| compound | theory | remark | 300 K min. thermal conductivity (Cahill-Pohl) [W/(m K)] | high-temperature limit of the Cahill-Pohl minimum thermal conductivity [W/(m K)] | longitudinal sound speed cL [km/s] | shear wave speed [km/s] |
|---|---|---|---|---|---|---|
| non-crystalline Sn–Ge–As–Te (8 at.% Sn, 41 at.% Ge, 20 at.% As and 31 at.% Te) | r2SCAN+rVV10 | a learned potential made the glass; its conductivities tend to be high | 0.35 | 0.36 | 2.88 | 1.59 |
| non-crystalline Si–N–O (78 at.% Si, 17 at.% N and 5 at.% O, ρ = 2.291 g/cm³) | r2SCAN+rVV10 | a learned potential made the glass | 1.1 | 1.4 | 7.63 | 4.60 |
| non-crystalline Ga-In-O (cation ratio Ga:In = 66:34) | r2SCAN+rVV10 | a learned potential made the glass | 1.0 | 1.1 | 5.42 | 2.79 |
| amorphous Ga40In31Hf29 oxide | r2SCAN+rVV10 | a learned potential made the glass | 0.91 | 1.0 | 4.84 | 2.51 |
| non-crystalline silicon-carbon (28 at.% Si and 72 at.% C, ρ = 2.176 g/cm³) | r2SCAN+rVV10 | a learned potential made the glass | 1.5 | 2.1 | 9.53 | 5.60 |
| amorphous Sb27Ge5S50Se18 | r2SCAN+rVV10 | a learned potential made the glass; its conductivities tend to be high | 0.32 | 0.32 | 2.55 | 1.40 |
| non-crystalline Ge–Te–Se (14 at.% Ge, 50 at.% Te and 36 at.% Se) | r2SCAN+rVV10 | a learned potential made the glass; the alloy has partly unmixed; its conductivities tend to be high | 0.23 | 0.24 | 2.12 | 1.16 |